Computed values

At the HSE level, K2NaLiTeSe (I212121) (remark: doubtful: it includes the strain energy of another functional's geometry) shows an energy of mixing ΔE_mix (reference states: K2NaLiTe2 and K2NaLiSe2, both in space group P-4m2) of 10.87 meV per atom.